With r²SCAN+rVV10, we obtain for Na2LiBiBr6 in R3 an energy above hull (E_hull) of 15 meV/atom, an energy of cohesion of 2.91 eV atom⁻¹, a mass per unit volume of 4.11 g/cm³ and a formation energy with SOC of -1.342 eV atom⁻¹.
Calculations on KTlVCl4 in I4mm with r²SCAN+U+rVV10 yield an energy above hull (E_hull) of 27 meV/atom, a mass per unit volume of 3.87 g/cm³ and a formation energy with SOC of -1.632 eV atom⁻¹.
With r²SCAN+rVV10, we obtain for Cs5RuO4F2 in Amm2 an energy above hull (E_hull) of 56 meV/atom, an energy of cohesion of 3.89 eV atom⁻¹ and a mass per unit volume of 4.78 g/cm³.
With r2SCAN meta-GGA, we obtain for KMgH2F in P4/mmm an energy above hull (E_hull) of 19 meV/atom, an energy of cohesion of 3.04 eV atom⁻¹ and a mass per unit volume of 2.21 g/cm³.